Calculated properties

Crystal & Symmetry & Theory & Result \\
\hline
C$_{36}$H$_{30}$O$_6$ & P$\bar{1}$, #2 & r²SCAN+rVV10 & mean Bader effective charge Q$_B$ of C 0.14 e; mean Bader effective charge Q$_B$ of H 0.06 e; mean Bader effective charge Q$_B$ of O -1.15 e \\
Ti$_3$Co$_2$Cu$_3$ & P$\bar{6}$2m, #189 & DFT-PBEsol & lowest ω$_{opt}$(Γ) (< 0 if imaginary) 113.9 cm-1 \\